Formula & Space group & Method & Directionally averaged high-frequency permittivity \\
\hline
ordered Ba$_{0.5}$Ca$_{0.5}$As & P$\bar{6}$m2 & r2SCAN+rVV10 and r2SCAN & 7.38 \\